{"formula": "Fe3Pd4", "sg": "C2/m, monoclinic", "xc": "r²SCAN", "remark": "metallic, and in good metals electrons carry most of the heat", "Pugh ratio (K/G)": 3.48, "compressional wave velocity [km/s]": 4.91, "shear wave velocity [km/s]": 2.24, "average sound velocity [km/s]": 2.52, "Debye temperature [K]": 312, "theoretical minimum κ_L [W/mK]": 0.90}
{"formula": "Ca2PbI6", "sg": "R-3m, rhombohedral", "xc": "r2SCAN+rVV10", "Pugh ratio (K/G)": 1.88, "compressional wave velocity [km/s]": 2.25, "shear wave velocity [km/s]": 1.26, "average sound velocity [km/s]": 1.40, "Debye temperature [K]": 121, "theoretical minimum κ_L [W/mK]": 0.22}
{"formula": "Ag2Au7", "sg": "P-62m, hexagonal", "xc": "r²SCAN", "remark": "metallic, and in good metals electrons carry most of the heat", "Pugh ratio (K/G)": 8.02, "compressional wave velocity [km/s]": 3.11, "shear wave velocity [km/s]": 1.02, "average sound velocity [km/s]": 1.16, "Debye temperature [K]": 132, "theoretical minimum κ_L [W/mK]": 0.42}
{"formula": "WNi4Ru", "sg": "Cmmm, orthorhombic", "xc": "r²SCAN", "remark": "metallic, and in good metals electrons carry most of the heat", "Pugh ratio (K/G)": 2.21, "compressional wave velocity [km/s]": 5.86, "shear wave velocity [km/s]": 3.11, "average sound velocity [km/s]": 3.47, "Debye temperature [K]": 454, "theoretical minimum κ_L [W/mK]": 1.3}
{"formula": "Y6Ir5Cu", "sg": "Immm, orthorhombic", "xc": "r²SCAN", "remark": "metallic, and in good metals electrons carry most of the heat", "Pugh ratio (K/G)": 2.70, "compressional wave velocity [km/s]": 4.20, "shear wave velocity [km/s]": 2.09, "average sound velocity [km/s]": 2.35, "Debye temperature [K]": 257, "theoretical minimum κ_L [W/mK]": 0.63}
{"formula": "HfVI6", "sg": "P-31m, trigonal", "xc": "r2SCAN+U+rVV10", "Pugh ratio (K/G)": 1.59, "compressional wave velocity [km/s]": 2.07, "shear wave velocity [km/s]": 1.21, "average sound velocity [km/s]": 1.35, "Debye temperature [K]": 120, "theoretical minimum κ_L [W/mK]": 0.22}
{"formula": "ordered PbZr0.25Ti0.75O3", "sg": "I4mm, tetragonal", "xc": "r²SCAN", "Pugh ratio (K/G)": 1.86, "compressional wave velocity [km/s]": 4.22, "shear wave velocity [km/s]": 2.36, "average sound velocity [km/s]": 2.63, "Debye temperature [K]": 329, "theoretical minimum κ_L [W/mK]": 0.88}
{"formula": "Ba3Ga2(HPO3)6", "sg": "R-3, rhombohedral", "xc": "r²SCAN", "Pugh ratio (K/G)": 1.92, "compressional wave velocity [km/s]": 5.36, "shear wave velocity [km/s]": 2.97, "average sound velocity [km/s]": 3.31, "Debye temperature [K]": 420, "theoretical minimum κ_L [W/mK]": 1.1}